Computed values

formula	space group	theory	result
FrYSe2	R-3m, #166	r²SCAN	conventional cell volume (hexagonal axes, Z = 3) 401.5 Å³; volume per atom 33.45 Å³
Cd2SiGeO6	R3, #146	GGA-PBE	unit-cell volume (hexagonal axes) 339.7 Å³; number of formula units Z 3
Ti2S3Se	P3m1, #156	rev-vdW-DF2	unit cell volume 119.8 Å³; number of formula units Z 1; volume per atom 19.96 Å³
K4NdEr3Se8	R-3m, #166	r2SCAN+rVV10	unit cell volume (hexagonal axes) 1369 Å³; number of formula units Z 3
LaCmZr2O7	Imma	r²SCAN	unit cell volume 620.0 Å³; number of atoms in the cell 44
In2AsSb	P-4m2, #115	GGA-PBEsol	unit cell volume 125.5 Å³; number of formula units Z 1
MgHfRhGa	F-43m, #216	N12-SX	unit-cell volume 266.9 Å³; number of atoms in the cell 16; volume per atom 16.68 Å³
BaSi2O2N2	Pbcn	r2SCAN+rVV10	unit cell volume 366.8 Å³; number of atoms in the cell 28
NaHg2GaSe4	I-4, #82	HSE	volume of the conventional unit cell (16 atoms) 452.3 Å³; volume per atom 28.27 Å³
Na2PbI4	Imma	GGA-PBEsol	unit cell volume (28 atoms) 1041 Å³
D019 Fe3Ga	-	PET-OMat-S (machine-learned potential)	unit cell volume 97.38 Å³; number of formula units Z 2
Mg4MnV3(PO4)4(OH)F3	P1, #1	r2SCAN+U	unit-cell volume 403.3 Å³; number of formula units Z 1; volume per atom 12.22 Å³
Nb2Mo2AgCu3	P4mm, #99	r²SCAN	unit cell volume (Z = 1) 121.9 Å³; volume per atom 15.24 Å³
TiV2Co6Sn3	Immm, #71	GGA-PBEsol	unit cell volume (Z = 2) 317.5 Å³
Tl2SnSb3O12	P312, #149	r2SCAN+rVV10	cell volume 237.6 Å³; number of formula units Z 1
Sr2SeF2	I4/mmm, #139	GGA-PBEsol	cell volume (10 atoms) 201.8 Å³